compound; space group; functional; result
Li₃CrPu₃S₈; R3̄m, no. 166; DFT (r2SCAN); "cohesive energy 4.46 eV/atom; density 5.49 g/cm³; formation energy with spin-orbit coupling -1.691 eV/atom"
Mn₃As; I4mm, no. 107; DFT (r2SCAN); "cohesive energy 3.27 eV/atom; density 7.00 g/cm³"
ScTi3Mn8; Cm; DFT (r2SCAN); cohesive energy 3.76 eV/atom
K₃O; C2/m, no. 12; r2SCAN+rVV10; "cohesive energy 2.29 eV/atom; density 1.39 g/cm³"
Sr₂CaAg; P4mm, no. 99; DFT (r2SCAN); "cohesive energy 2.25 eV/atom; density 3.43 g/cm³"
Ba₃S₂; R3̄m, no. 166; r2SCAN+rVV10; "cohesive energy 4.46 eV/atom; density 3.96 g/cm³"
PdNpI₆; C2/m, no. 12; r2SCAN+rVV10; "cohesive energy 3.02 eV/atom; density 5.87 g/cm³; formation energy with spin-orbit coupling -0.744 eV/atom"